Simulation summary

r2SCAN+rVV10 shifted to the HSE06 gap gives InAlS3 (P2_1/m) an onset of direct absorption at 1 per μm of 3.08 eV, a calculated onset above band gap of 0.29 eV, an onset of direct absorption at 10 per μm of 3.67 eV, a direct absorption at 589 nm of 0.00 per μm and an efficiency of an ideal solar cell 0.5 μm thick by direct absorption of 3.8 %. r2SCAN+U shifted to the HSE06 gap predicts that Li2CrV(PO4)2(OH)2 (P-1) has an onset of direct absorption at 1 per μm of 3.49 eV, a calculated onset above band gap of 0.14 eV, an onset of direct absorption at 10 per μm of 4.77 eV, a direct absorption at 589 nm of 0.00 per μm and an efficiency of an ideal solar cell 0.5 μm thick by direct absorption of 0.8 %. r2SCAN shifted to the HSE06 gap gives Ca5TiSn4(BO3)10 (P-1) an onset of direct absorption at 1 per μm of 5.05 eV, a calculated onset above band gap of 0.05 eV, an onset of direct absorption at 10 per μm of 5.15 eV, a direct absorption at 589 nm of 0.00 per μm and an efficiency of an ideal solar cell 0.5 μm thick by direct absorption of 0.0 %. r2SCAN+rVV10 shifted to the HSE06 gap predicts that C20H15BrN2OS (P-1) has an onset of direct absorption at 1 per μm of 3.51 eV, a calculated onset above band gap of 0.02 eV, an onset of direct absorption at 10 per μm of 3.79 eV, a direct absorption at 589 nm of 0.00 per μm and an efficiency of an ideal solar cell 0.5 μm thick by direct absorption of 1.2 %.